Calculated properties

- NiAs-type RhTe(101̄1)/fcc Cu(111) interface, lattice match 4: r²SCAN+rVV10 interface separation energy 1.79 J m⁻², shortest interatomic distance across the interface 2.42 Å, contact potential difference V_CPD -0.478 eV